DFT results

Compound  Functional  Remark  Result
chromia(01-12) (R-3c) on a manganese sulfide (100) (Fm-3m) substrate  r²SCAN+rVV10  -  work of separation 2.00 J/m²; shortest distance across 2.08 Å; interface dipole 0.06 eV
tantalum diboride (0001) (P6/mmm) on a platinum disulfide (0001) (P-3m1) substrate  r²SCAN+rVV10  this method failed a lab check: work of separation  work of separation 2.68 J/m²